Y3Co2Si2 (Pbcm)
functional: DFT-r2SCAN
energy above hull: 48 meV/atom
cohesive energy: 5.03 eV/atom
states at Fermi level: 0.47 per eV per atom
unenhanced Sommerfeld coefficient: 7.84 mJ/(mol K²)
density: 5.54 g/cm³